Computed values

Calculations on the (100) surface of LaTiGe in P4/nmm (4.1 Å film) with GGA-PBEsol yield a theoretical bandgap of 0.0 eV.

With r²SCAN, we obtain for Zr3InC in Cmcm a Bader volume averaged over Zr sites of 16.7 Å^3, a Bader volume averaged over In sites of 30.3 Å^3 and a Bader volume averaged over C sites of 15.5 Å^3.

With MACE-MPA-0 (machine-learned potential), we obtain for MnCu4ZnIn2 in P4/mmm, No. 123 (remark: doubtful: it relaxed to a cell whose proportions differ from the given one's by over 8%) a bulk modulus K of 104 GPa.

Calculations on a configurationally random alloy of Ba0.743Ca0.257F2 in Fm-3m, No. 225 with r²SCAN yield a V/N of 18 Å³/atom.

Calculations on the (001) surface plane of Fe2MnGe in P4/mmm, No. 123 (terminated by 2 Fe, with MnGe beneath) with r²SCAN yield a workfunction of 4.6 eV.

Calculations on interstitial H in ZrO2 in P42/nmc with HSE yield a charge-state transition level (1+/1-) referenced to the VBM of 4.07 eV and a charge-state transition level (1+/1-) under the CBM of 1.64 eV.

Calculations on a neutral oxygen vacancy (V_O) in pyrochlore bismuth tin oxide in Fd-3m, No. 227 (site 8a at 0.12 0.12 0.12, O-rich) with r²SCAN (remark: Another defect let the crystal relax to a form that is 16 meV per atom lower, so the crystal is unstable at 0 K, and these numbers are for the undistorted form) yield a defect formation energy (no ionic relaxation) of 3.47 eV and a Δμ_tot of 0.0 μ_B.

Calculations on double perovskite cesium sodium scandium chloride with r2SCAN+rVV10 yield a V/N of 28 Å³/atom.

With r²SCAN, we obtain for Hf18Sn5SbO48 in P2, No. 3 an enthalpy of formation of -3.3 eV per atom.

With r²SCAN, we obtain for Nb12IrPt3 in Pmmm, No. 47 a ρλ along the worst axis of 20.8 ×10⁻¹⁶ Ω m².

Calculations on perovskite YTiO3 in Pnma, No. 62 with revTPSS yield an enthalpy of formation of -3.3 eV per atom.

With r²SCAN, we obtain for LiRuO4 in Cmcm, No. 63 a N(EF) of 0.64 per eV per atom.

With r²SCAN, we obtain for LaAuIn in P-62m, No. 189 a ρλ along the worst axis of 44.2 ×10⁻¹⁶ Ω m².

Calculations on electron transport in Y3AlC3 in Pmma, No. 51 with r2SCAN with spin–orbit coupling (remark: The undoped crystal's own electrons and holes change the coefficient by 10 μV/K or more up to 10²¹ per cm³ at 300 K, up to 10²¹ at 600 K and up to 10²¹ at 900 K, and the second set's often at heavier doping and lower temperature too. Those values, of which some even have their sign reversed, hang on the overlap, and on giving electrons and holes the same relaxation time. r2SCAN can close a real gap. HSE06 gives these bands no gap) yield a Seebeck coefficient S at T = 900 K and doping concentration 1e+18 cm⁻³ of -2 μV/K and a Seebeck coefficient S at T = 900 K and doping concentration 1e+19 cm⁻³ of -2 μV/K.

With r²SCAN, we obtain for ordered BaGa0.5Al3.5 in P-4m2, No. 115 an unscreened Drude plasma energy of 3.73 eV, a smallest principal Drude plasma energy ħω_p of 1.96 eV, a ħω of the lowest plasmon of 11.85 eV, a solar absorptance of an opaque sample of 40 %, a visible light transmittance of a 10 nm film of 13 % and a width of the photon-energy range with hyperbolic dispersion of 0.00 eV.

Calculations on Cs2SrCd2Te4 in C2/m, No. 12 with r2SCAN+rVV10 yield a per-axis rms displacement of Cs atoms from equilibrium at 298 K of 0.159 Å, a per-axis rms displacement of Sr atoms from equilibrium at 298 K of 0.125 Å, a per-axis rms displacement of Cd atoms from equilibrium at 298 K of 0.143 Å and a per-axis rms displacement of Te atoms from equilibrium at 298 K of 0.129 Å.

With r²SCAN, we obtain for Zr4CuAu in P4/mmm, No. 123 a theoretical bandgap of 0.0 eV.

With r2SCAN with spin–orbit coupling, we obtain for valence-band holes in ordered In0.25Ga0.75Sb in P-43m, No. 215 (remark: The undoped crystal's own electrons and holes change the coefficient by 10 μV/K or more up to 10¹⁹ per cm³ at 300 K, up to 10¹⁹ at 600 K and up to 10¹⁹ at 900 K, and the second set's often at heavier doping and lower temperature too. Those values, of which some even have their sign reversed, hang on the gap, and on giving electrons and holes the same relaxation time. r2SCAN can close a real gap) a (S²σ/τ)_max at T = 300 K of 3.8 ×10¹⁰ W/(m K² s), a (S²σ/τ)_max at T = 600 K of 14 ×10¹⁰ W/(m K² s) and a (S²σ/τ)_max at T = 900 K of 31 ×10¹⁰ W/(m K² s).

With r2SCAN with spin–orbit coupling, we obtain for electron transport in LiAlP2S6 in C2/c, No. 15 a (S²σ/τ)_max at T = 300 K of 17 ×10¹⁰ W/(m K² s), a (S²σ/τ)_max at T = 600 K of 31 ×10¹⁰ W/(m K² s) and a (S²σ/τ)_max at T = 900 K of 42 ×10¹⁰ W/(m K² s).

With r²SCAN, we obtain for Ag2Zn3 in R-3m, No. 166 a position of the reflectivity dip of 530 nm and a dip reflectivity R_dip of 75 %.

Calculations on YFeIn in C2/m, No. 12 with r²SCAN yield an enthalpy of formation of -0.2 eV per atom.

Calculations on CaPd6Ag5 in Immm with r²SCAN yield an unscreened Drude plasma energy of 4.86 eV, a smallest principal Drude plasma energy ħω_p of 4.67 eV, a −ε1/ε2 at 633 nm of 0.16, a solar absorptance of an opaque sample of 39 %, a visible light transmittance of a 10 nm film of 30 % and a width of the photon-energy range with hyperbolic dispersion of 0.00 eV.

Calculations on Y3HfAl8 in P3m1, No. 156 (on the lattice of Sc3HfAl8) with r²SCAN yield a resistivity ρ at 300 K of 28 μΩ·cm.

Calculations on Y4Ga2O in P2_1/m, No. 11 with r²SCAN yield a C11 of 110 GPa, a C12 of 32.6 GPa, a C13 of 48.6 GPa, a C22 of 101 GPa, a C23 of 35.9 GPa and a C33 of 124 GPa.

With a dielectric-dependent hybrid with spin–orbit coupling, we obtain for the interface of SrSnO3 with YLuO3 on a (001) SrSnO3 substrate a ΔEv (first layer relative to the second layer) of -1.091 eV, a theoretical energy gap of the first layer of 4.281 eV and a theoretical energy gap of the second layer of 6.369 eV.

Calculations on C4H2CuN2O2 in C2/c, No. 15 with r2SCAN+rVV10 yield a hull distance of 251 meV atom⁻¹, an atomisation energy per atom of 5.26 eV per atom and a density of 2.50 g/cm3.

With r²SCAN, we obtain for Ca5Cu2Sn5 in Immm, No. 71 a N(EF) with SOC of 0.39 per eV per atom.

With r2SCAN+rVV10, we obtain for barium titanium germanate (Ba2TiGe2O8) in Cmm2, No. 35 a total (electronic + ionic) dielectric constant of 19.

With WC, we obtain for ZrMo6P4 in P-6m2 (on the lattice of ZrFe6P4) a N(E) within ~0.4 eV of EF of 0.667 states/eV per atom.

Calculations on ScRh4CuAl2 in P4/mmm, No. 123 with r²SCAN (remark: metallic, and in good metals electrons carry most of the heat) yield a bulk modulus divided by modulus of rigidity of 2.14, a longitudinal wave velocity of 6.06 km/s, a transverse sound velocity of 3.25 km/s, a mean acoustic wave velocity of 3.63 km/s, a Debye temperature θD of 450 K and a minimum phonon thermal conductivity of 1.2 W/mK.

With r2SCAN+rVV10, we obtain for Ca2AlO3Cl in P4/nmm, No. 129 a bulk modulus K of 72 GPa.

With r2SCAN+rVV10, we obtain for R-3m PdCoO2(01-12) on F-43m CdTe(110), fit 2 (remark: this method failed a lab check: work of separation) a W_sep of 0.573 J/m².